DFT results

| Formula | Symmetry | Case | Functional | Remark | Volume per atom [Å³/atom] |
|---|---|---|---|---|---|
| RbAg2Cu2Se2S | Cmcm | - | DFT-PBE | - | 24 |
| Ag2 Mg3 | P4_132 | - | DFT-r2SCAN | - | 19 |
| SrS2 | P4/mbm | - | DFT-r2SCAN | - | 24 |
| Hf2 N3 V1 | P-3m1 | - | DFT-PBEsol | doubtful | 10 |
| CrV4O4F2 | P2/m | - | r2SCAN+U | - | 11 |
| beta-Ta2H | - | - | DFT-r2SCAN | - | 13 |
| Cs2 In1 K1 P2 | Ibam | - | DFT-r2SCAN | - | 35 |
| LuMg2Cr3S8 | R-3m | - | DFT-r2SCAN | - | 20 |
| NaAu4In4 | I422 | - | DFT-r2SCAN | - | 26 |
| Ni2 Zr3 | Cmmm | - | DFT-r2SCAN | - | 18 |
| Ba8Rh7 | Pm-3m | - | DFT-r2SCAN | - | 28 |
| MgAlSbTe | Pmn21 | - | r2SCAN+rVV10 | - | 31 |
| Rb3NpO5 | P4/mmm | - | DFT-r2SCAN | - | 20 |
| Ru2GeSi | Fm-3m | - | DFT (LDA) | - | 13 |
| LuTa3B8 | P6/mmm | - | DFT-r2SCAN | - | 10 |
| As2 B1 Ga1 | P-4m2 | +1.2% (001) biaxial strain | DFT (LDA) | - | 18 |